Task: estimate the PBEsol, with HSE06's band energies result for BeTe (#216) (carriers: holes).
Answer: hole mobility along the highest-mobility axis (full matrix elements) 780 cm²/Vs, hole mobility weighted by the density-of-states effective mass to the power 3/2 360 cm²/Vs, hole momentum relaxation time 160 fs, abs(S) at n_h = 10¹⁸ cm⁻³ (same model) 370 μV K⁻¹, acoustic scattering fraction of the p-type resistivity ρ_ac/ρ (nearest 5%) 35 % and hole density-of-states effective mass (HSE06 bands) 0.60 m₀